{"formula": "Ac1 Ge1 Mn1 O5", "sg": "C2/c", "xc": "r2SCAN+U", "unit-cell volume (32 atoms) [Å³]": 425.6}
{"formula": "As1 Na1 Rb2", "sg": "P63/mmc", "xc": "r2SCAN", "unit-cell volume (Z = 2) [Å³]": 287.4}
{"formula": "In8 S1 Se6 W1", "sg": "P3m1", "xc": "r2SCAN+rVV10", "unit-cell volume (Z = 1) [Å³]": 447.5, "volume per atom [Å³]": 27.97}
{"formula": "Bi1 Rh3 Zn2", "sg": "P-3m1", "xc": "r2SCAN", "unit-cell volume [Å³]": 91.88, "number of formula units Z": 1, "volume per atom [Å³]": 15.31}